DFT results

CaNiSnO(PO4)2 (space group Pnma); r2SCAN+U; shear elastic modulus: 42.0 GPa; Young's modulus (Y): 107 GPa; Poisson's ratio ν: 0.27; density ρ: 3.99 g/cc; K: 63.4 GPa; AU: 1.6
CaCo4Ga8 (space group I4/mmm); r²SCAN; shear elastic modulus: 68.7 GPa; Young's modulus (Y): 170 GPa; Poisson's ratio ν: 0.24; density ρ: 7.42 g/cc; K: 108 GPa; AU: 0.09
Ba3SrGe2 (space group Pmc21); r²SCAN; shear elastic modulus: 14 GPa; Young's modulus (Y): 36 GPa
Cr2Ga (space group I4/mmm); r²SCAN; shear elastic modulus: 95.6 GPa; Young's modulus (Y): 217 GPa; Poisson's ratio ν: 0.13; density ρ: 7.09 g/cc; K: 97.3 GPa; AU: 0.54
Zr2MnAg (space group P4/mmm); r²SCAN; shear elastic modulus: 42.1 GPa; Young's modulus (Y): 110 GPa; Poisson's ratio ν: 0.31; density ρ: 7.40 g/cc; K: 94.3 GPa; AU: 1.2
NbVO4 (space group Pbcn); r²SCAN; shear elastic modulus: 104 GPa; Young's modulus (Y): 272 GPa